r²SCAN gives melt-quenched amorphous B0.5Si0.29Zn0.14P0.07O1.645 (remark: a learned potential made the glass) a static dielectric constant of 4.410.

r²SCAN predicts that YBe3P3 (R-3) has a minimum Be–P interatomic distance of 2.21 angstrom and a minimum Y–P interatomic distance of 2.79 angstrom.

HSE predicts that neutral antisite Ag on the W sublattice in W3Ag (Pm-3m) (32-atom supercell, W-rich conditions) (remark: doubtful: it includes the strain energy of another functional's geometry) has a ΔE_f of -1.7 eV.

GGA-PBEsol gives Fr2CaCl4 (I4/mmm) a static ε_r of 9.

r²SCAN gives Y substituting for La in LaRh2PtB (P2/m) (1 in 6) a N(E) within ~0.4 eV of E_F of 0.214 states/eV per atom.

HSE gives Fr2YbF4 (I4/mmm) a computed direct band gap of 0.65 eV.

r²SCAN+rVV10 gives melt-quenched amorphous Si0.68B0.22Al0.1O1.84 (remark: a learned potential made the glass) a volumetric mass density of 2.224 g cm⁻³, a Young's modulus of 64.290 GPa, an average cation CN of 3.807, an average nearest-neighbor bond length of 1.589 angstrom and an E_form of -2.882 eV atom⁻¹.

r²SCAN gives Y4Mg7Si6 (C2/m) a reflectivity at 450 nm of 49 %, a reflectivity at 550 nm of 48 %, a reflectivity at 633 nm of 49 % and a reflectivity at 650 nm of 50 %.

r²SCAN predicts that MoRuIrO6 (P-3m1) (external pressure of 2 GPa) has a N(E) within ~0.4 eV of E_F of 0.263 states/eV per atom, a degree of spin polarisation around E_F of -7.13 % and a maximum local spin moment of 1.777 μB.

r²SCAN gives Mn3N (P6322) (remark: not the ground state) a ρ_calc of 6.449 g cm⁻³, an average distance from each atom to its closest neighbor of 1.961 angstrom, a lattice parameter a of 4.852 angstrom, a unit-cell edge length c of 4.518 angstrom and a mean Mn-site bond distance (CN = 2) of 1.961 angstrom.

optB86b-vdW predicts that In3Zn2Sn (P4/mmm) (fixed Mg3Zn2Sn cell) has a N(E) within ~0.2 eV of E_F of 0.402 states/eV per atom.

r²SCAN+rVV10 predicts that TlPuH2Br8 (P-1) has a 45 component of the elastic stiffness tensor in Voigt notation of -1.6 GPa, a 46 component of the elastic stiffness tensor in Voigt notation of 2.1 GPa and a 56 component of the elastic stiffness tensor in Voigt notation of -0.3 GPa.

HSE predicts that Th vacancy in Ba3ThSe5S2 (Imm2) (remark: further charges may be stable) has an E(1+/0) - E_VBM of 0.65 eV, an E_CBM - E(1+/0) of 1.83 eV, an E(0/2-) - E_VBM of 1.15 eV, an E_CBM - E(0/2-) of 1.33 eV, an E(2-/4-) - E_VBM of 1.75 eV and an E_CBM - E(2-/4-) of 0.73 eV.

r²SCAN gives NiIrGa2 (P4/mmm) a density of electronic states at ε_F of 0.33 per eV per atom.

rVV10 gives C5H4O3 (P21/c) (at 8 GPa) an effective mass of electrons of 2.28 mₑ.

r²SCAN+rVV10 gives melt-quenched amorphous Ge0.23Te0.48Se0.29 (remark: a learned potential made the glass; its conductivities tend to be high) a glass-limit thermal conductivity at room temperature from Cahill's formula of 0.23 W/mK, a Cahill–Pohl κ_min in the high-temperature limit of 0.23 W/mK, a longitudinal sound velocity v_l of 2.11 km s⁻¹ and a transverse sound velocity v_t of 1.14 km s⁻¹.

r²SCAN predicts that Ti5Mn4Au (P4/mmm) has a net spin moment of 0.2 μB per atom.

HSE12s predicts that a (010) film of Ca2VO4 (about 14 Å thick (on the ordered crystal's own axes)) has a net spin moment of 0.1 μB per atom.

r²SCANh predicts that Cs4BaSr3Bi4 (I-42m) (-1.6% equibiaxial strain in (001)) has a computed band gap E_g of 1.5 eV.

GGA-PBEsol gives NiIr2Si2 (C2/m) a Debye temperature Θ_D from the average sound velocity of 286.8 K.

GGA-PBEsol gives Sc2PSe (P4/mmm) a N(E) within ~0.2 eV of E_F of 0.368 states/eV per atom, an avg. Fermi velocity v_F of 6.618 10⁵ m/s, a Voigt–Reuss–Hill shear modulus of 64.38 GPa, an isotropic Young's modulus in the Voigt–Reuss–Hill (VRH) scheme of 158.9 GPa, an elastic constant C11 of 179.4 GPa and an elastic constant C12 of 89.83 GPa.

r²SCAN+rVV10 shifted to the HSE06 gap gives RbMnAuS2 (Cmme) a zero-frequency electronic refractive index of 2.40, an ε_∞ of 5.74, a refractive index at 589 nm of 2.62, an optical anisotropy Δn in the long-wavelength limit of 0.273, a 589 nm birefringence of 0.502 and a direct absorption onset at α = 1 μm⁻¹ of 2.50 eV.

r²SCAN+rVV10 predicts that Tb6FeSb2 (P-62m) (remark: 4f moments left out) has a normalized volume derivative of the magnetic moment, (V/M)(dM/dV) of 0.87 and an incompressibility K of 63.4 GPa.

r²SCAN gives zinc monoselenide (ZnSe) (P63mc) an energy above the convex hull of 0.0 meV/atom, a cohesive energy (E_coh) of 2.85 eV atom⁻¹ and a ρ_calc of 5.27 g cm⁻³. When ZnSe (F-43m) is measured, the cohesive energy is 124.5 kcal/mol and the density is 5.26 g/cm³ (theoretical density).

DFT-LDA predicts that CaZrGeO5 (C2/c) (remark: doubtful: it includes the strain energy of another functional's geometry) has a formation energy per atom of -3.1 eV atom⁻¹.

DFT-LDA predicts that the Ru2ZnAl3 (1 1 0) surface (P4/mmm) (t_film = 8.8 Å) has a N(E) within ~0.2 eV of E_F of 0.381 states/eV per atom.

r²SCAN+rVV10 predicts that CaRhP (Pnma) has a DOS at E_F of 0.442 per eV per atom.

r²SCAN+U predicts that ZnMnF6 (R-3) has a frequency of the highest phonon mode of 717 cm^-1, a maximum ω_LO(Γ) of 702 cm^-1, an average phonon frequency ⟨ω⟩ of 315 cm^-1, a Θ_D from the first moment of the phonon DOS of 605 K, a maximum phonon gap of 112 cm^-1 and a zero-point energy of 58.6 meV/atom.

r²SCAN predicts that RbZr2O2N (P63/mmc) has a shear modulus G of 71 GPa and a Young's modulus of 182 GPa.

r²SCAN gives Sr3CaMg4 (P4/mmm) an imaginary part of the dielectric constant due to interband transitions at 0.5 eV of 43, an imaginary part of the dielectric constant due to interband transitions at 0.75 eV of 16, an imaginary part of the dielectric constant due to interband transitions at 1 eV of 11, an imaginary part of the dielectric constant due to interband transitions at 1.25 eV of 9.1, an imaginary part of the dielectric constant due to interband transitions at 1.5 eV of 8.2 and an imaginary part of the dielectric constant due to interband transitions at 2 eV of 11.

r²SCAN gives the Zr2Nb2C3 (3 1 -1) surface (C2/m) a surface energy σ of 2.0 J m-2.

r²SCAN gives Bi at the Ti position in Ti3AuH3 (Pm-3n) (1 of 12 replaced) a N(E) within ~0.4 eV of E_F of 0.546 states/eV per atom.